HISS gives the titanium nickel copper silicide TiNiCuSi$_2$ in I-4m2, tetragonal a min. optical phonon freq. at Γ (imag. as negative) of 157.1 cm^-1.

HSE06 predicts that YAuAgAl intermetallic in F-43m, cubic has a min. optical phonon freq. at Γ (imag. as negative) of 75.91 cm^-1.

MACE-MPA-0 (machine-learned potential) gives Ce4Mn4SiGe3 in I4mm (at 15 GPa) a min. optical phonon freq. at Γ (imag. as negative) of 64.42 cm^-1.

SevenNet-0 (machine-learned potential) gives ordered Sc$_{0.25}$In$_{0.25}$Al$_{0.5}$N in P-4m2, tetragonal (at 7.5 gigapascals) a min. optical phonon freq. at Γ (imag. as negative) of 118.0 cm^-1.